First-principles data

[r2SCAN meta-GGA] melt-quenched amorphous cobalt-hafnium-aluminum-chromium (72 at.% Co, 15 at.% Hf, 7 at.% Al and 6 at.% Cr) (remark: a learned potential made the glass; this method failed its lab check): phononic thermal conductivity kph at 300 K = 0.61 W/(m K)
[r2SCAN meta-GGA] melt-quenched amorphous iron-boron (83 at.% Fe and 17 at.% B) (remark: a learned potential made the glass; this method failed its lab check): phononic thermal conductivity kph at 300 K = 0.98 W/(m K)
[r2SCAN meta-GGA] melt-quenched amorphous iron-silicon-phosphorus (79 at.% Fe, 5 at.% Si and 16 at.% P) (remark: a learned potential made the glass; this method failed its lab check): phononic thermal conductivity kph at 300 K = 0.87 W/(m K)